Calculated properties

Compound; Symmetry; System; Theory; Remark; Result
hexagonal Y2SnC; P6_3/mmc; -3.6% uniaxial strain along [11-20]; LDA (VWN); -; mean density of states in a window of roughly ±0.2 eV centred on EF 0.399 states/eV per atom
cubic Al3InSe4; Pm-3m; +1.6% uniaxial strain along [110]; LDA; doubtful; mean density of states in a window of roughly ±0.2 eV centred on EF 0.493 states/eV per atom
orthorhombic Ti2AgAl3; Cmmm; -0.75% biaxial strain in the (010) plane; TPSS; -; mean density of states in a window of roughly ±0.2 eV centred on EF 0.489 states/eV per atom
rhombohedral NbCo3Si4; R3; -; LAK; -; mean density of states in a window of roughly ±0.2 eV centred on EF 0.807 states/eV per atom
tetragonal SrMgZnGa2; I-4m2; +0.75% biaxial strain in the (110) plane; PBEsol; -; "mean density of states in a window of roughly ±0.2 eV centred on EF 0.430 states/eV per atom; E_strained − E_unstrained 0.733 meV/atom; mean biaxial stress (tension positive) 0.746 GPa"
cubic Ba2PtNiS6; Fm-3m; at 3 GPa; LDA; -; mean density of states in a window of roughly ±0.2 eV centred on EF 1.121 states/eV per atom
orthorhombic YAgS2; Pmm2; -; rSCAN; -; mean density of states in a window of roughly ±0.2 eV centred on EF 0.080 states/eV per atom
hexagonal TaRuC; P-62m; on the lattice of ZrRuC; WC; -; mean density of states in a window of roughly ±0.2 eV centred on EF 0.594 states/eV per atom